BaUO$_{4}$ (barium uranate) (No. 57) was studied in r2SCAN, where its ε(0) equals 15.2.